Simulation summary

r2SCAN+rVV10 with independent particles and HSE06's gap gives HgIn₄P₄S [Cm] a polarization-dependent absorption edge shift of 0.05 eV, an independent-particle electronic dielectric constant of 8.88 and a linear absorption coefficient at a wavelength of 589 nm of 5.95 per μm.
r2SCAN+U with independent particles and r2SCAN+U's gap predicts that YCuO₃ [Pnma] has a polarization-dependent absorption edge shift of 0.18 eV, an independent-particle electronic dielectric constant of 9.27, a linear absorption coefficient at a wavelength of 589 nm of 26.22 per μm and a maximum theoretical power conversion efficiency (PCE) of a solar absorber layer 50 nm thick of 10.6 %.
r2SCAN+U with independent particles and r2SCAN+U's gap predicts that monoclinic vanadium sesquioxide has a polarization-dependent absorption edge shift of 0.27 eV, an independent-particle electronic dielectric constant of 7.65, a linear absorption coefficient at a wavelength of 589 nm of 13.30 per μm and a maximum theoretical power conversion efficiency (PCE) of a solar absorber layer 30 nm thick of 8.9 %.
r2SCAN with independent particles and HSE06's gap gives Ta₃O₇F [Cmm2] (gap: HSE06, wavelength: 450, thickness: 500) a polarization-dependent absorption edge shift of 0.10 eV, a linear absorption coefficient at a wavelength of 450 nm of 0.00 per μm, a maximum theoretical power conversion efficiency (PCE) of a solar absorber layer 500 nm thick of 0.0 %, an independent-particle electronic dielectric constant of 4.55 and a reciprocal dispersive power of 26.7.
r2SCAN with independent particles and HSE06's gap gives Zn₂TaN₃ [Cmc2₁] (gap: HSE06, wavelength: 589, thickness: 500) a polarization-dependent absorption edge shift of 0.43 eV, a linear absorption coefficient at a wavelength of 589 nm of 0.00 per μm, a maximum theoretical power conversion efficiency (PCE) of a solar absorber layer 500 nm thick of 0.3 %, an independent-particle electronic dielectric constant of 5.92 and a reciprocal dispersive power of 20.9.
r2SCAN with independent particles and HSE06's gap gives CdI2-type SiS2 [P-3m1] (gap: HSE06, wavelength: 589, thickness: 500) a polarization-dependent absorption edge shift of 0.10 eV, a linear absorption coefficient at a wavelength of 589 nm of 0.00 per μm, a maximum theoretical power conversion efficiency (PCE) of a solar absorber layer 500 nm thick of 2.4 % and an independent-particle electronic dielectric constant of 6.86.